With DFT-r2SCAN, we obtain for Cr7 La1 O12 (Im3̄) a density of 5.71 g/cm³, an energy above competing phases of 169 meV/atom and a cohesive energy of 5.58 eV/atom.
With DFT-HSE06, we obtain for the Sc1 V2(110) surface (I4/mmm) (slab thickness = 6.7 Å) (remark: doubtful: it includes the strain energy of another functional's geometry) a surface energy of 2.2 J/m².
With r2SCANh, we obtain for GaSiO3 (P-31m) (remark: without LO-TO splitting) a top optical phonon of 843 cm⁻¹.
With DFT-r2SCAN, we obtain for Cu3 Se4 Si1 (I4̄2m) an interband ε2 (3 eV) of 2.5 and an interband ε2 (5 eV) of 6.1.
With rev-vdW-DF2, we obtain for ordered Ag₄Br₀.₅Cl₀.₅ (Amm2) a barrier to sliding of 5.97 meV/Å² and a barrier to sliding, at the harder gap if there are two of 5.97 meV/Å².
Calculations on Be1 Cu2 I4 (I4̄2m) with derived from the RPA on the volume (on r2SCAN's orbitals) yield a density by the RPA of 5.257 g/cm³.
With DFT-r2SCAN, we obtain for Ga6 In1 Sn2 (C2/m) a field gradient Vzz (In) of -12.1 ×10²¹ V/m², a field gradient's asymmetry (In) of 0.47, a quadrupole coupling size (In) of 226 MHz, a highest NQR line (In) of 37.0 MHz, a field gradient Vzz (Sn) of 12.9 ×10²¹ V/m² and a field gradient's asymmetry (Sn) of 0.49.
Calculations on Ni1 O10 U3 (P1̄) with r2SCAN+U yield a net moment of 0.0 μB per atom.
With DFT-PBEsol, we obtain for Au5 Pd1 (Cmmm) a lowest optical phonon at the zone centre (negative if imaginary) of 78.73 cm⁻¹.
Calculations on B1 Ga1 P2 (P4̄m2) with optPBE-vdW yield a lowest optical phonon at the zone centre (negative if imaginary) of 168.5 cm⁻¹.
Calculations on Mn3Ni3As2P (P-62m) with DFT-r2SCAN (remark: metallic, and in good metals electrons carry most of the heat) yield a bulk over shear modulus of 2.00, a longitudinal sound speed of 5.25 km/s, a transverse sound speed of 2.87 km/s, a mean sound speed of 3.21 km/s, a Debye temperature of 405 K and a minimum lattice thermal conductivity of 1.1 W/(m K).
Calculations on the H-N pair (Hᵢ–N_O) in A-lanthanum oxide with DFT-r2SCAN yield a binding energy (positive if they attract) (N_O(-1) + H_i(+1) → N_O–H_i(0)) of 1.51 eV and a binding energy (positive if they attract) (N_O(-1) + H_i(-1) → N_O–H_i(-2)) of -0.08 eV.
Calculations on Bi2 In2 La5 (Cmce) with r2SCAN+rVV10 yield a mean Bader charge (La) of 1.33 e, a mean Bader charge (In) of -1.67 e and a mean Bader charge (Bi) of -1.65 e.
Calculations on Pb6 S5 (C2/m) (+1% biaxial strain parallel to (001)) with DFT-HSE06 yield an energy relative to the unstrained cell of 0.851 meV/atom and a mean in-plane stress, positive in tension of 0.488 GPa.
Calculations on La3Mg4Sb5O21 (P1) with r2SCAN+U yield an energy of formation of -2.6 eV per atom.
Calculations on C6H8CdN10O2 (Fdd2) with r2SCAN+rVV10 yield a distance to the next valence band of 0.00 eV.